HSE06 run on SrAgAsO4 (Cmcm), (112) surface, ending in O over O, from the bulk band edges finished: valence band maximum below the vacuum level = 6.2 eV
r²SCAN run on Y2Ti2O7 (C2/m), (110) surface, ending in O over O and Y, from the bulk band edges finished: valence band maximum below the vacuum level = 7.2 eV